Within HSE06, Na2SiSeO6 (R3) is found to have a volume of the conventional unit cell (hexagonal axes) of 316.1 Å³ and a number of formula units Z of 3.
Within r²SCAN, chalcopyrite silver aluminium sulfide is found to have a volume of the conventional unit cell (16 atoms) of 338.6 Å³.